formula & space group & system & functional & remark & calculated band gap [eV] & lab value \\
\hline
Mg2AlGa3O8 & R-3m & - & HSE & - & 5.4 & - \\
GaCrCl2F & P4/mmm & - & HSE & - & 1.7 & - \\
YCu7O12 & Im-3, #204 & - & HSE & - & 1.9 & - \\
BaHgOsO6 & C2, #5 & - & r²SCAN & - & 1.5 & - \\
C6H26As2Mn3N8S6 & P-1, #2 & - & HSE & - & 3.0 & - \\
MoPd9Ag2 & P4/mmm, #123 & - & r²SCAN & - & 0.0 & - \\
Sr4CaSi3 & I4/mcm, #140 & - & r²SCAN & - & 0.0 & - \\
dicobalt carbide & Pnnm, #58 & - & HSE & - & 0.0 & - \\
Ra2Fe3O6(O2) & I-42m, #121 & - & HSE & - & 3.0 & - \\
ZrSn2PtS8 & P3m1, #156 & +3% uniaxial strain along [1-100] & HSE & - & 1.3 & - \\
CsRbAuAs & P21/m, #11 & - & HSE & - & 1.4 & - \\
wurtzstannite Cu2HgGeS4 & - & +2.25% biaxial strain in the (010) plane, other dimensions held & HSE & - & 1.1 & unstrained Cu2HgGeS4 (high-temperature orthorhombic, Pmn21): band gap 1.6 eV \\
Hf3CN2 & Immm, #71 & - & HSE & - & 0.0 & - \\
CaNi4O6 & Cmcm, #63 & - & HSE & - & 0.0 & - \\
LiSnAs & R-3m, #166 & (10-11) slab, 14.4 Å film & r²SCAN & - & 0.5 & - \\
Rb3PrPm2S6 & C2/m, #12 & - & HSE & 4f levels left out & 3.1 & - \\